Ni16Sn15MoO48 (nickel tin molybdenum oxide) in P1
functional: r2SCAN+U
volume of the conventional unit cell: 891.2 Å³
number of formula units Z: 1

CaPb2SnTe4 (calcium lead tin telluride) in P4/mmm
functional: DFT-r2SCAN
volume of the conventional unit cell: 271.0 Å³
number of atoms in the cell: 8
volume per atom: 33.87 Å³

Mg2PtZn3 intermetallic in R-3m
functional: DFT-r2SCAN
volume of the conventional unit cell (hexagonal axes, 18 atoms): 286.0 Å³

marcasite LiO2
functional: DFT-r2SCAN
volume of the conventional unit cell (6 atoms): 53.70 Å³
volume per atom: 8.950 Å³